With DFT (r2SCAN), we obtain for hexagonal Y3Pd2Au3 (P-62m, hexagonal) a nearest neighbours (Pd–Au) of 2.86 Å and a nearest neighbours (Y–Pd) of 2.91 Å. Calculations on Sr3Ir4Zn4 (I-43m) with DFT (r2SCAN) yield a quadrupole coupling size (Zn) of 27.5 MHz and a highest NQR line (Zn) of 8.26 MHz. With DFT (PBEsol), we obtain for rhombohedral LaPdZn2 (R3m, rhombohedral) a volume of 20 Å³/atom. Calculations on Sc4Ni2Ru (R-3m) with DFT (r2SCAN) yield an elastic constant (C11) of 161 GPa, an elastic constant (C12) of 64.7 GPa, an elastic constant (C13) of 72.7 GPa, an elastic constant (C33) of 132 GPa, an elastic constant (C44) of 60.6 GPa and an elastic constant (C14) of 22.5 GPa. With DFT (r2SCAN), we obtain for monoclinic SnZnSeTe (Pm, monoclinic) a shear modulus (Hill average) of 12.84 GPa, a Young's modulus (Hill average) of 31.46 GPa, a Poisson's ratio (Hill average) of 0.225, a longitudinal speed of sound in a polycrystal of 2.624 km/s and a transverse speed of sound in a polycrystal of 1.563 km/s. Calculations on orthorhombic PtPS (Pbcn, orthorhombic) with r²SCAN+rVV10 (remark: has imaginary modes) yield a highest phonon frequency of 514 cm-1 and a highest longitudinal phonon frequency at gamma of 512 cm-1. Calculations on orthorhombic Sr3PdZn2 (Pnma, orthorhombic) with DFT (r2SCAN) yield an energy above hull of 6 meV/atom, a cohesive energy of 2.44 eV/atom and a density of 4.48 g/cm³. With DFT (r2SCAN), we obtain for rhombohedral Rb2CdHf3O8 (R3m, rhombohedral) an energy above hull of 69 meV/atom, a cohesive energy of 6.09 eV/atom, a density of 6.31 g/cm³ and a formation energy with spin-orbit coupling of -2.913 eV/atom.